rhenium nitride (Re2N) (P6_3/mmc, no. 194) by DFT-r2SCAN → root-mean-square Fermi velocity 6.33 10⁵ m/s, plasma frequency along a 5.69 eV, plasma frequency along b 5.69 eV, plasma frequency along c 4.84 eV
Pbcn Mo2C(010)/Pnma NiGe(001) stack by r2SCAN+rVV10 → work of separation 3.35 J/m², shortest distance across 1.96 Å, contact potential -0.318 eV